Formula & Space group & Method & Calculated E$_{gap}$ [eV] \\
\hline
monoclinic Ge1 Lu1 Rb1 S3 & P2$_{1}$/m & r2SCAN+rVV10 & 1.4 \\